Within r²SCAN, IrCo7 (space group #225) is found to have a total spin moment of 14.18 μB/formula unit. Within PBE0, AgF2 (space group P41212) is found to have a total spin moment of 0.00 μB/formula unit. RaAgBiTe3 (space group Cmcm) was studied in r²SCANh, where its total spin moment equals 0.00 μB/formula unit. Co2Pd2Cu (space group #107) was studied in GGA-PBEsol (remark: another spin order may be lower), where its total spin moment equals 3.74 μB/formula unit. Ce4Si3 (space group #220) was studied in r²SCAN+rVV10 (remark: the magnetic order is undecided), where its total spin moment equals 4.00 μB/formula unit. Within r²SCAN, SrP2Cr2O8 (space group #1) (remark: another spin order may be lower) is found to have a total spin moment of 8.00 μB/formula unit. CsCu2NbTe4 (space group #40) was studied in r²SCAN+rVV10, where its total spin moment equals 0.00 μB/formula unit. Nb3AsTe3 (space group #176) was studied in r²SCAN, where its total spin moment equals 0.00 μB/formula unit. Ba2Cu3 (space group #63) was studied in r²SCAN, where its total spin moment equals 0.00 μB/formula unit. Ba5Ta2O9I2 (space group P63/mmc) was studied in r²SCAN, where its total spin moment equals 0.00 μB/formula unit. Within r²SCAN+rVV10, SrMgP2O7 (space group #2) is found to have a total spin moment of 0.00 μB/formula unit. Within r²SCAN, SrZn2Sb2 (space group #164) is found to have a total spin moment of 0.00 μB/formula unit. Within r²SCAN, RhPd6Pt (space group #123) is found to have a total spin moment of 3.93 μB/formula unit. Within r²SCAN, Zn3Co4N5 (space group #119) (remark: the magnetic order is undecided) is found to have a total spin moment of 0.00 μB/formula unit. ZnSb2 (space group #141) was studied in r²SCAN+rVV10, where its total spin moment equals 0.00 μB/formula unit. Within r²SCAN, ScHf3B2N3 (space group #156) is found to have a total spin moment of 0.00 μB/formula unit. Within r²SCAN+rVV10, CoMoTe4 (space group R3m) is found to have a total spin moment of 0.00 μB/formula unit. SnVS3Se (space group #156) was studied in HSEsol (remark: another spin order may be lower), where its total spin moment equals 1.07 μB/formula unit. orthorhombic EuF3 was studied in GGA-PBEsol, where its total spin moment equals 6.0 μB/formula unit. Within r²SCAN+U, double perovskite Ba2NiMoO6 (space group Fm-3m) is found to have a total spin moment of 0.00 μB/formula unit. Ag4Mn3O8 (space group #155) was studied in r²SCAN+U, where its total spin moment equals 9.0 μB/formula unit. Ca2Au6Sb (space group #164) was studied in r²SCAN, where its total spin moment equals 0.00 μB/formula unit. Cd4CoO5 (space group #12) was studied in PBE+U, where its total spin moment equals 0.00 μB/formula unit. Nb3Mo2Si3C (space group #193) was studied in r²SCAN, where its total spin moment equals 0.00 μB/formula unit. Within PBEsol+SOC, FeCo4 (space group #166) is found to have a total spin moment of 9.41 μB/formula unit. Cs2BaEuBr6 (space group #14) was studied in GGA-PBE, where its total spin moment equals 7.0 μB/formula unit. RbFeMo2O8 (space group P-3m1) was studied in LDA (remark: other calculations of this phase find no net moment), where its total spin moment equals 1.00 μB/formula unit. Within r²SCAN, tetragonal inverse spinel Mg2SnO4 is found to have a total spin moment of 0.00 μB/formula unit. Within PBE+U, Tl2Ni2Si2O7 (space group #40) (remark: another spin order may be lower) is found to have a total spin moment of 4.00 μB/formula unit. Within HSE06, Mg15Zn4O19 (space group #12) is found to have a total spin moment of 0.00 μB/formula unit. Pr2C24Br5 (space group #12) was studied in r²SCAN+rVV10 (remark: 4f moments left out), where its total spin moment equals 0.00 μB/formula unit. Within r²SCAN+U, tusionite (MnSn(BO3)2) is found to have a total spin moment of 0.00 μB/formula unit.